{"formula": "Cs2Rb2KCuSb2", "sg": "R-3m", "xc": "PBEsol", "lowest optical phonon at the zone centre (negative if imaginary) [cm⁻¹]": 34.33}